LaGaTe2 (Pmc2_1) by LDA -> unit cell volume 220.9 Å³, number of atoms in the cell 8, volume per atom 27.61 Å³